Calculated properties

[DFT (r2SCAN)] CaGaIr2P (space group P4/nmm, tetragonal): plasma frequency = 4.35 eV, vF,rms = 5.70 ×10⁵ m/s, ρ·λ = 15.6 ×10⁻¹⁶ Ω m², smallest intraband plasma frequency = 4.28 eV, ħω_p (max) = 4.39 eV, best-axis ρλ = 14.5 ×10⁻¹⁶ Ω m²
[r2SCAN+rVV10 with HSE06 band edges] tantalum monoboride (010) [Cmcm] deposited on GST(0001) [P-3m1] (remark: this method failed a lab check: a barrier's change between two metals on one substrate): n-type SBH = 0.106 eV, p-type SBH = 0.227 eV
[DFT (r2SCAN)] AlB5Ni12 (space group Immm, orthorhombic): Im ε_inter at ħω = 3 eV = 9.8, Im ε_inter at ħω = 5 eV = 7.2
[HSE06 with spin–orbit coupling] interface of InSb0.3125P0.6875 with Ga0.0625In0.9375As, strained to GaSb (001): VBO (first layer − the second layer) = 0.093 eV, theoretical band gap Eg of the second layer = 0.241 eV
[DFT (PBEsol)] AsAuO4 (space group I-4, tetragonal): average electron effective mass = 1.90 m0
[DFT (r2SCAN)] alpha-AgCuO4P: RMS atomic displacement (P, a axis, 298 K) = 0.082 Å, root mean square displacement (RMSD) of P along the crystallographic b axis at 298 K = 0.070 Å, root-mean-square displacement of phosphorus along the c axis at 298 K = 0.080 Å, RMS atomic displacement (O, a axis, 298 K) = 0.110 Å, root mean square displacement (RMSD) of O along the crystallographic b axis at 298 K = 0.102 Å, root-mean-square displacement of oxygen along the c axis at 298 K = 0.104 Å
[DFT (r2SCAN)] B in Ag at 700 K: Gibbs energy of GB segregation = -0.304 eV, segregation energy at the most favorable site = -0.742 eV, solute misfit volume = 11.0 Å3
[r2SCAN+U shifted to the HSE06 gap] Sr2CrF8 (space group C2/m): refractive index for 589 nm light polarised parallel to the b-axis = 1.51, refractive index at 589 nm at 45° to the c axis = 1.54, real part of the refractive index at 589 nm with the electric field 25° off the a axis = 1.61
[r2SCAN+rVV10] Cl6IrNaTl2 (space group Fm-3m, cubic): mean Na Bader volume = 8.2 Å3, mean Tl Bader volume = 31.1 Å3, mean Ir Bader volume = 14.4 Å3, mean Cl Bader volume = 27.1 Å3
[r2SCAN+U] LuMoO4 (space group C2/c, monoclinic), (1 1 -1)-oriented surface, terminated by a half-occupied layer of O over Mo: γ_surf = 1.18 J m⁻²
[r2SCAN with spin–orbit coupling] MnNbTe4 (space group P2/m, monoclinic): m_orb(Nb) for M ∥ b = -0.028 μ_B
[r2SCAN+U] BiNi2InO6 (space group R3): average on-site IFC (Bi) = 424 N/m, average on-site IFC (Ni) = 199 N/m, average on-site IFC (In) = 247 N/m, average on-site IFC (O) = 187 N/m